DFT results

Compound  Space group  Functional  Result
HfSnO3  R-3  r2SCAN+rVV10  conventional cell volume (hexagonal axes) 510.3 Å³; number of atoms in the cell 30
NbRuCo intermetallic  P6$_{3}$/mmc  AM05  cell volume V 80.58 Å³; number of formula units Z 2
rutile WO2  P42/mnm  DFT (r2SCAN)  conventional cell volume (6 atoms) 65.92 Å³; volume per atom 10.99 Å³
rutile-type iridium(IV) oxide  -  optB88-vdW  unit cell volume 65.74 Å³; number of atoms in the cell 6
calcium silver arsenide CaAgAs  I4/mmm  OFR2  cell volume 257.8 Å³; number of atoms in the cell 12; volume per atom 21.48 Å³
Heusler InCu$_{2}$Y  Fm-3m  DFT (r2SCAN)  cell volume V 287.0 Å³; number of formula units Z 4
lithium copper phosphide Li$_{2}$CuP$_{2}$  P4/mbm  DFT (r2SCAN)  cell volume 143.7 Å³; number of atoms in the cell 10
La2O2(CN2)  Fmmm  r2SCAN+rVV10  unit cell volume (Z = 4) 443.0 Å³; volume per atom 15.82 Å³